Calculated properties

crystal  symmetry  functional  remark  result
rubidium copper tantalum selenide Rb₂CuTaSe₄  Fddd  DFT (PBE)  -  cell volume (Z = 8) 2097 Å³; volume per atom 32.76 Å³
indium  I4/mmm  SevenNet-0 (machine-learned potential)  doubtful  cell volume 55.32 Å³; number of atoms in the cell 2; volume per atom 27.66 Å³
GeBi2Se2Te2  I-4m2  DFT-LDA  -  cell volume 419.5 Å³; number of formula units Z 2
lanthanum cobalt nitride La₃Co₂N₄  I4/mmm  r2SCAN meta-GGA  -  cell volume (18 atoms) 298.8 Å³